Computed values

crystal	symmetry	functional	result
Nb2GaSb3	P-4m2	PBEsol	volume of the conventional unit cell (6 atoms) 119.6 Å³
Al5N4P	I-4m2	PET-OMat-S (machine-learned potential)	volume of the conventional unit cell (Z = 2) 244.4 Å³
K3TaSb2O9	P-3m1	LDA	volume of the conventional unit cell (15 atoms) 182.6 Å³; volume per atom 12.17 Å³
In2AlO4	C2/m	r²SCAN	volume of the conventional unit cell 435.7 Å³; number of formula units Z 4
Al4Si	I4/m	HSE06	volume of the conventional unit cell 157.5 Å³; number of atoms in the cell 10
CoNi3CuAl5	P4mm	SevenNet-0 (machine-learned potential)	volume of the conventional unit cell (Z = 1) 122.6 Å³; volume per atom 12.26 Å³
K2Sr2Co2O7	P-31m	r2SCAN+U	volume of the conventional unit cell 210.3 Å³; number of atoms in the cell 13
Mg3PdZn2	P4/mmm	PET-MAD-S 1.6 (machine-learned potential)	volume of the conventional unit cell 100.1 Å³; number of atoms in the cell 6